Simulation summary

Task: estimate the r2SCAN with spin–orbit coupling result for V₆MnGa (Pm3̄).
Answer: local orbital moment on V for spin quantisation along the a axis -0.007 μB

Task: estimate the r2SCAN with spin–orbit coupling result for Fe₂NiIr₆ (P4₂/mnm).
Answer: orbital contribution to the Fe magnetic moment with spins oriented along the c axis 0.082 μB and μ_orb of Fe (spins ∥ [110]) 0.084 μB

Q: What does r2SCAN with spin–orbit coupling give for ScHf₂Co₃ (P4/mmm)?
A: The orbital contribution to the Sc magnetic moment with spins oriented along the c axis is -0.002 μB.

Task: estimate the r2SCAN with spin–orbit coupling result for K₂CuF₄ (Cmce).
Answer: local orbital moment on Cu for spin quantisation along the a axis 0.037 μB and orbital contribution to the Cu magnetic moment with spins oriented along the c axis 0.061 μB